[r2SCAN] LiBiMo2O8 [I-4]: avg. Bader vol. (Li) = 4.0 Å³, avg. Bader vol. (Bi) = 16.0 Å³, avg. Bader vol. (Mo) = 9.7 Å³, avg. Bader vol. (O) = 14.2 Å³
[r²SCAN shifted to the HSE06 gap with spin–orbit coupling] Pd2PoO4 [I4_1/a]: refractive index n (λ → ∞) = 3.22, clamped-ion dielectric permittivity ε(∞) = 10.3, refractive index at a wavelength of 589 nm = 3.61, birefringence in the long-wavelength limit = 0.020, optical anisotropy Δn (589 nm) = 0.100, direct-transition absorption onset at α = 1 × 10⁴ cm⁻¹ = 1.52 eV
[r2SCAN] Zr8CoNi2 [I4/mmm]: partial DOS of Zr 4d states at EF per eV and Zr atom = 0.82, partial DOS of Co 3d states at EF per eV and Co atom = 0.44, partial DOS of Ni 3d states at EF per eV and Ni atom = 0.61
[r2SCAN] Mg3In4Sn2 [C2/c]: tin electric field gradient (Vzz) = -4.45 ×10²¹ V/m², EFG asymmetry (Sn) = 0.88
[HSE06] ordered In0.875Al0.125As [F-43m], O_{As} defect, 16e (0.88, 0.88, 0.88) (remark: further charges may be stable): (0/+) donor level above the valence band = 0.69 eV, (0/+) donor level below the conduction band = 0.00 eV
[r²SCAN+rVV10 shifted to the HSE06 gap] C9H13FN6O3 [P-1]: refractive index for 589 nm light polarised at an angle of 44° to the b-axis = 1.48, refractive index at 589 nm in a direction 39° from the a axis = 1.85, principal index of refraction at λ = 589 nm with vibration direction 31° from c = 2.00
[r2SCAN] Ga3AlSb3N [Pmm2] (remark: without LO-TO splitting): ω_max(Γ) = 498 cm-1
[PET-OMat-S (machine-learned potential)] YPd2P2 [P4/nmm]: lowest q = 0 optical phonon frequency ν_opt (minus sign if imaginary) = 56.45 cm-1
[LDA] GeI2 [P-3m1], sheet, 2 layers: computed Eg = 1.91 eV
[rev-vdW-DF2] InB4N2P3 [R3m]: DOS near EF (about ±0.2 eV) = 0.125 states/eV per atom
[r²SCAN+rVV10] C6H7N5O4S [P-1]: sulfur electric field gradient (Vzz) = 5.10 ×10²¹ V/m², EFG asymmetry (S) = 0.23, magnitude of CQ(S) = 8.56 MHz, highest nuclear quadrupole resonance frequency of sulfur = 4.32 MHz
[r2SCAN] Fe6Co [C2/m]: electronic density of states at the Fermi level N(EF) = 0.55 per eV per atom
[r²SCAN with spin–orbit coupling] BaCaZnSb2 [Cmc2_1], electron transport (remark: The undoped crystal's own electrons and holes change the coefficient by 10 μV/K or more up to 10¹⁸ per cm³ at 300 K, up to 10¹⁹ at 600 K and up to 10¹⁹ at 900 K, and the second set's often at heavier doping and lower temperature too. Those values hang on the gap, and on giving electrons and holes the same relaxation time. r2SCAN usually makes a gap too narrow. HSE06 gives these bands a gap of 0.36 eV): Seebeck coefficient at 600 K and a carrier concentration of 1e+18 cm⁻³ = -95 uV/K, Seebeck coefficient at 600 K and a carrier concentration of 1e+19 cm⁻³ = -239 uV/K, Seebeck coefficient at 600 K and a carrier concentration of 1e+20 cm⁻³ = -110 uV/K
[r2SCAN] SrBi2O6 [P-31m]: root-mean-square displacement of Sr along one axis at 298 K = 0.094 Å, root-mean-square displacement of Bi along one axis at 298 K = 0.079 Å, root-mean-square displacement of O along one axis at 298 K = 0.102 Å
[r²SCAN+rVV10] Rb2PmUTe4 [P2/m]: net moment of the non-4f electrons = 3 μB per formula unit, μ₀M (excl. 4f moments) = 0.11 T
[r2SCAN] Ba3TeSe2 [Immm]: hole Fröhlich mass = 0.63 m0, electron Fröhlich mass = 0.45 m0
[HSE06] Ir2NiGa [P4/mmm]: lowest q = 0 optical phonon frequency ν_opt (minus sign if imaginary) = 86.72 cm-1
[MACE-MPA-0 (machine-learned potential)] ordered PbS0.25Se0.25Te0.5 [R3m]: lowest q = 0 optical phonon frequency ν_opt (minus sign if imaginary) = 25.58 cm-1
[r2SCAN] NpRh2Si2 [I4/mmm]: net spin moment = 0.00 Bohr magnetons per atom
[r2SCAN] epsilon-Ti2N [P42/mnm]: phonon cutoff frequency = 642 cm-1, average phonon frequency = 360 cm-1, Debye temperature θD from the average phonon frequency = 691 K, largest phonon band gap = 99 cm-1, ZPE = 67.0 meV per atom, gravimetric heat capacity at constant volume (298 K) = 0.524 J/g·K
[r2SCAN] Pd2TaIn [P4/mmm]: stiffness matrix element C11 = 228 GPa, stiffness matrix element C12 = 133 GPa, stiffness matrix element C13 = 143 GPa, stiffness matrix element C33 = 213 GPa, stiffness matrix element C44 = 81.2 GPa, stiffness matrix element C66 = 44.3 GPa
[r2SCAN] Sr2GdCu2RuO8 [P4/mbm], evaluated at temperature T = 300 K (remark: metallic, and in good metals electrons carry most of the heat; the lattice part leaves out scattering by electrons, so may be too high): phonon thermal conductivity = 3.5 W/(m·K), lattice contribution to thermal conductivity in the isotopically pure limit = 3.5 W/(m·K), phonon thermal conductivity for a grain size of 100 nm = 3.0 W/(m·K), lattice thermal diffusivity = 1.2 mm²/s, CV = 2.83 MJ/(m³ K), Cv-weighted anharmonic phonon linewidth as % of frequency = 3.9
[HISS] IrPtAl2 [Cmme]: computed Eg = 0.00 eV
[r2SCAN] La3Ni6Sb5 [Pmmn]: mean net atomic charge of La from Bader analysis = 1.51 e, mean net atomic charge of Ni from Bader analysis = -0.33 e, mean net atomic charge of Sb from Bader analysis = -0.51 e
[r2SCAN] Eu2Ge [Pnma], (100) face, outermost layer Eu, subsurface Eu and 2 Ge: local magnetic moment of the topmost Eu atoms = 6.98 μ_B
[r²SCAN+rVV10 shifted to the HSE06 gap] C34H42Si4 [P-1]: refractive index n (λ → ∞) = 1.87, clamped-ion dielectric permittivity ε(∞) = 3.50, refractive index at a wavelength of 589 nm = 2.04, birefringence in the long-wavelength limit = 0.550, optical anisotropy Δn (589 nm) = 0.932, direct-transition absorption onset at α = 1 × 10⁴ cm⁻¹ = 1.85 eV
[r2SCAN] BaGa(BO3)F2 [P6_3/m]: root-mean-square displacement of Ba along one axis at 0 K = 0.038 Å, root-mean-square displacement of Ga along one axis at 0 K = 0.038 Å, root-mean-square displacement of B along one axis at 0 K = 0.053 Å, root-mean-square displacement of O along one axis at 0 K = 0.057 Å, root-mean-square displacement of F along one axis at 0 K = 0.066 Å
[r²SCAN+rVV10] Bi4SeS2 [R-3m]: ε2^inter(0.5 eV) = 28, ε2^inter(0.75 eV) = 24, ε2^inter(1 eV) = 20, ε2^inter(1.25 eV) = 17, ε2^inter(1.5 eV) = 15, ε2^inter(2 eV) = 13
[r2SCAN] Ti2CuZn5 [I4/mmm]: CIE 1976 lightness = 78, CIELAB red-green coordinate a* = -1, CIELAB b* (+ yellow, − blue) = 1, chroma C* = 2
[PBEsol] Sn2Hg2ZnS5 [R3m]: lowest q = 0 optical phonon frequency ν_opt (minus sign if imaginary) = -29.47 cm-1
[PBEsol] Zr3NiO [Cmcm]: DOS near EF (about ±0.2 eV) = 0.668 states/eV per atom
[r²SCAN+rVV10] RbCdAsCl6 [P312]: electron density-of-states effective mass = 2.6 m0, conduction band effective density of states Nc at 300 K = 1.1e+20 cm⁻³, gap to the next-higher conduction band = 0.27 eV, effective mass (holes) = 21 m0, hole density-of-states effective mass = 20 m0, valence band effective density of states Nv at 300 K = 2.3e+21 cm⁻³